First-principles data

compound, symmetry, case, method, remark, result, measured
SnZnBaS4, "Fdd2, #43", -, r2SCAN+rVV10 shifted to the HSE06 gap, -, onset of direct absorption at 1 per μm 3.47 eV; computed onset above band gap 0.05 eV; onset of direct absorption at 10 per μm 3.81 eV; direct absorption at 589 nm 0.00 per μm; efficiency of an ideal solar cell 0.5 μm thick by direct absorption 1.4 %, -
TlScGeBr6, "P312, #149", at the lattice parameters of ScTlGeCl6, HSE06+BSE, -, binding energy of the lowest direct exciton 0.582 eV; energy of the lowest bright exciton 2.659 eV; refractive index at 589 nm with excitons 2.635, -
Na2PtSe2O6, "C2/m, #12", -, r2SCAN, -, electron density of states mass 2.5 m_e; effective density of conduction states at 300 K 9.8e+19 per cm³; distance to the next conduction band 1.19 eV; hole mass 7.3 m_e; hole density of states mass 17 m_e; effective density of valence states at 300 K 1.7e+21 per cm³, -
Au6Fr2Se3S, "Cm, #8", -, r2SCAN, without LO-TO splitting, highest zone-center phonon frequency 324 cm⁻¹, -
Mg2GeS4, "I-42m, #121", -, r2SCAN, -, bulk modulus 36 GPa, -
Zn3Hg2S2Te3, "R3m, #160", under +3% shear between [1-100] and [11-20], PBEsol, "doubtful: differences from other cells or methods may come from unequal k-meshes, smearings or other settings", lowest optical phonon at the zone centre (negative if imaginary) 17.14 cm⁻¹, -
LaRh, Cmcm, -, revTPSS, -, formation energy -0.6 eV per atom, "formation enthalpy -113 kJ/mol, or -0.584 eV/atom (298 K, high temperature calorimetry)"
"ZnSSe (Se content 87.5%)/Ge heterojunction, strained to Ge (110)", -, -, HSE06 with spin–orbit coupling, -, hole barrier from the first layer into the second -1.597 eV; computed first layer's gap 2.338 eV; computed second layer's gap 0.716 eV, -
Ho2SeS2, "C2/c, #15", -, r2SCAN+rVV10, -, density 6.13 g/cm³; energy above competing phases 36 meV/atom, -
Sc3MgB8, P6/mmm, spin-orbit: if heavy, r2SCAN, -, "resistivity at 300 K of a square wire 8 nm wide in r2SCAN, with any correction for spin-orbit coupling 25.2 μΩ cm", -
C10H22CoN4O16P4, "P-1, #2", -, r2SCAN+U+rVV10, -, mean Bader basin volume (N) 12.4 Å³; mean Bader basin volume (H) 3.4 Å³; mean Bader basin volume (Co) 9.2 Å³; mean Bader basin volume (C) 9.0 Å³; mean Bader basin volume (P) 3.5 Å³; mean Bader basin volume (O) 16.6 Å³, -
AlIn3NP3, "Cm, #8", under +5.4% shear between [001] and [010], r2SCAN+D3(BJ)-ATM, -, computed band gap 0.0 eV, -
YZnAsO, P4/nmm, -, r2SCAN, -, vibrational free energy (50 K) 40 meV/atom; vibrational free energy (100 K) 37 meV/atom; vibrational free energy (200 K) 20 meV/atom; vibrational free energy (298 K) -6 meV/atom; vibrational free energy (600 K) -129 meV/atom; vibrational free energy (1000 K) -349 meV/atom, -
GaAg3Mg2, "Cmmm, #65", -, r2SCAN, -, volume 17 Å³ per atom, -
hexagonal La2O3, -, defect pair of a vacancy on the La sublattice and substitutional Zr on the La site (V_La–Zr_La), HSE06, -, binding energy (positive if they attract) (Zr_La(+1) + v_La(-3) → Zr_La–v_La(-2)) 0.69 eV, -
SnRhHfLi, "F-43m, #216", -, r2SCAN, without LO-TO splitting, highest zone-center phonon frequency 393 cm⁻¹, -